Task: estimate the SevenNet-0+D3(BJ) (machine-learned potential) result for ZnSnSb2 [I-42d] (+0.75% biaxial strain in the (110) plane).
Answer: strain-induced change in total energy 0.461 meV atom⁻¹ and average in-plane normal stress (+ tensile, − compressive) 0.309 GPa

Task: estimate the DFT-PBEsol result for Co4Ag2AlSn [P4/mmm] (1 + 1 superlattice).
Answer: single-crystal elastic constant C44 123.7 GPa, Hill-averaged Poisson ratio 0.356, polycrystalline longitudinal sound velocity 4.951 km s⁻¹, polycrystalline transverse sound velocity 2.340 km s⁻¹ and Debye temperature from elastic constants 330.9 K